According to PBEsol, Ag<sub>2</sub>CuPS<sub>4</sub> [I-42m, no. 121] has a unit cell volume of 310.4 Å³ and a number of atoms in the cell of 16.

At the BEEF-vdW level, orthorhombic SiSe2 [Ibam] shows a conventional cell volume (Z = 4) of 397.0 Å³.

According to r²SCAN+rVV10, ordered Cs<sub>0.5</sub>Na<sub>0.5</sub>MnAs [P4/nmm, no. 129] has a cell volume (12 atoms) of 310.3 Å³.

According to PET-OMat-S (machine-learned potential), MgCo<sub>2</sub>BiO<sub>6</sub> [R3, no. 146] has a cell volume (hexagonal axes) of 315.4 Å³ and a number of atoms in the cell of 30.

At the HSE06 level, Cu<sub>2</sub>ZnI<sub>4</sub> [P-42m, no. 111] shows a cell volume (7 atoms) of 225.3 Å³.

At the MEAM (force field) level, Mn<sub>3</sub>FeNi<sub>2</sub> [P4/mmm, no. 123] shows a volume of the unit cell of 70.82 Å³ and a number of formula units Z of 1.

According to HSE06, NbAu5 [Cmmm] has a volume of the conventional unit cell (Z = 2) of 211.0 Å³.

At the PBEsol level, W<sub>4</sub>NiGaC<sub>2</sub> [P-6m2, no. 187] shows a unit cell volume of 101.9 Å³ and a number of atoms in the cell of 8.

According to PBEsol, TiPtAu [P4/nmm, no. 129] has a unit-cell volume (Z = 2) of 95.09 Å³.

At the r²SCAN+rVV10 level, BiAl₄Se₅ [#38] shows a volume of the conventional unit cell of 1048 Å³ and a number of formula units Z of 4.

At the PBE+U level, Li₃GdBr₆ [#15] shows a cell volume of 1111 Å³ and a number of formula units Z of 4.

At the PBE level, KLa(CO<sub>3</sub>)<sub>2</sub> [Pmc2<sub>1</sub>, no. 26] shows a cell volume of 295.2 Å³, a number of atoms in the cell of 20 and a volume per atom of 14.76 Å³.